tetragonal CuMgZnF6 (P42nm, no. 102)
functional: r²SCAN
volume: 11.2 Å³/atom

hexagonal Ra3PbO (P63/mmc, no. 194)
functional: r²SCAN+rVV10
volume: 36.1 Å³/atom

monoclinic Sr2GeO3 (P21/c, no. 14)
functional: r²SCAN
volume: 16.2 Å³/atom

tetragonal Pt6CuNi3Al6 (I4mm, no. 107)
functional: r²SCAN
volume: 13.8 Å³/atom

Ti2ZrRuN4 (P-6m2)
functional: r²SCAN-L
volume: 10.6 Å³/atom

cubic SrMnGa3 (Pm-3m, no. 221)
functional: r²SCAN
volume: 21.2 Å³/atom

trigonal TiNbMo2N4 (P-3m1, no. 164)
functional: GGA-PBEsol
volume: 9.9 Å³/atom

rhombohedral Pb3ZnSnS5 (R3m, no. 160)
functional: GGA-PBEsol
volume: 23.1 Å³/atom

hexagonal CaCdPH (P63mc, no. 186)
functional: HSE
volume: 19.2 Å³/atom

trigonal BaTaAg (P-3m1, no. 164)
functional: r²SCAN
volume: 33.5 Å³/atom

tetragonal AgCoP (P4/nmm, no. 129)
functional: PET-OMat-S (machine-learned potential)
volume: 14.1 Å³/atom

orthorhombic MnSbO4 (Pbcn, no. 60)
functional: r²SCAN+U
volume: 11.1 Å³/atom

tetragonal Ti4TaAl3 (P4/mmm, no. 123)
functional: r²SCAN
volume: 16.4 Å³/atom

tetragonal CaZnSi (I41md, no. 109)
functional: rVV10
volume: 21.5 Å³/atom

orthorhombic SrAg7Zn5 (Imm2, no. 44)
functional: r²SCAN
volume: 17.5 Å³/atom

LaPt3Ga4 (P4/mmm)
functional: N12
volume: 18.6 Å³/atom